Computed values

Ba₄SnSb₄ (P4₂/nmc) | r²SCAN+rVV10 | elastic tensor component C11 54.1 GPa | elastic tensor component C12 29.0 GPa | elastic tensor component C13 18.0 GPa | elastic tensor component C33 58.1 GPa | elastic tensor component C44 12.3 GPa | elastic tensor component C66 28.0 GPa
Sr₂Cu(SeO₃)₃ (P1̄) | r2SCAN meta-GGA | elastic tensor component C24 2.6 GPa | elastic tensor component C25 0.4 GPa | elastic tensor component C26 6.8 GPa | elastic tensor component C34 -4.1 GPa | elastic tensor component C35 5.6 GPa | elastic tensor component C36 -4.6 GPa
SrScAu4Zn2 (R-3m) | r2SCAN meta-GGA | elastic tensor component C11 128 GPa | elastic tensor component C12 74.2 GPa | elastic tensor component C13 52.8 GPa | elastic tensor component C33 78.5 GPa | elastic tensor component C44 26.4 GPa | elastic tensor component C14 -11.7 GPa
Ti3VIn2 (P-3m1) | r2SCAN meta-GGA | elastic tensor component C11 157 GPa | elastic tensor component C12 55.1 GPa | elastic tensor component C13 63.1 GPa | elastic tensor component C33 214 GPa | elastic tensor component C44 42.3 GPa | elastic tensor component C14 21.7 GPa